Calculated properties

Ca₂CuO₃ (dicalcium cuprate) (space group Immm) by vdW-DF-cx (remark: in its own antiferromagnetic order) → magnetic moment per formula unit 0.00 μB
Ba₂CaCuMo₂F₁₄ (space group C2/c) by r2SCAN+U → total magnetic moment 5.0 μB per formula unit
Cu₂NbV₃(PO₄)₆ (space group P1) by r2SCAN+U → net magnetic moment 4.00 μB per formula unit
LiLu₂RuO₆ (space group P2₁/c) by DFT-PBEsol (remark: other calculations of this phase find no net moment) → total magnetic moment 3.0 μB/formula unit
SrGeO₂Se (space group Cm) by r2SCAN+rVV10 → total spin moment 0.00 μB per formula unit
PuNbO₄ (space group C2/c) by DFT-r2SCAN → total magnetic moment 0.00 μB/formula unit
MnMoFe₂As₄ (space group Pm) by DFT-PBEsol (remark: another spin order may be lower) → total spin moment 4.36 μB/formula unit
Ti3ON (space group Imm2) by DFT-r2SCAN → magnetic moment 0.00 μB per formula unit